First-principles data

With r²SCAN+rVV10 with HSE06 band edges, we obtain for a film of lanthanum disilicate (011) (P2_1/c) on lanthanum aluminate (110) (Pm-3m) a valence band offset ΔE_v (positive if lower in LaAlO3) of -0.926 eV and a conduction band offset ΔE_c (positive if lower in LaAlO3) of 1.15 eV.